Computed values

With r²SCAN+U, we obtain for Cd1 Cl1 Mn1 O2 (P21/m) a magnetization M of 0.00 Bohr magnetons per atom.
Calculations on O (P42/mnm) (at 4 GPa) with LDA+SOC yield a magnetization M of 1.00 Bohr magnetons per atom.
With r2SCAN, we obtain for Al1 P1 S1 Zn1 (Pmm2) a magnetization M of 0.00 Bohr magnetons per atom.
With r²SCAN+rVV10, we obtain for SrLaPt (Pmmn) a magnetization M of 0.00 Bohr magnetons per atom.
With r2SCAN, we obtain for intermetallic Ti2VIr3 (Pmmm) a magnetization M of 0.13 Bohr magnetons per atom.
Calculations on NaTlTcCl6 (sodium thallium technetium chloride) (P-31c) with r²SCAN+rVV10 yield a magnetization M of 0.00 Bohr magnetons per atom.
Calculations on intermetallic Hf5Mn4Al (P4/mmm) with r2SCAN yield a magnetization M of 0.00 Bohr magnetons per atom.
Calculations on Li8NpS6 (lithium neptunium sulfide) (R-3) with r2SCAN yield a magnetization M of 0.20 Bohr magnetons per atom.